First-principles data

r2SCAN+rVV10 predicts that Cu1 Sc1 Te2 in #156 has a volume of the conventional unit cell (4 atoms) of 102.2 Å³. DFT (r2SCAN) gives BaAg2In2 in P4/nmm a volume of the conventional unit cell (10 atoms) of 270.1 Å³. DFT-PBE gives NiSi in Pmmn a volume of the conventional unit cell (Z = 2) of 46.76 Å³. DFT-PBEsol predicts that Al1 B3 P1 Sb3 in #160 has a volume of the conventional unit cell (hexagonal axes) of 441.7 Å³, a number of atoms in the cell of 24 and a volume per atom of 18.41 Å³.